Computed values

We ran DFT (PBEsol) on V$_3$GeS$_8$ (Immm, No. 71) and found that its unit cell volume (Z = 2) is 426.1 Å³.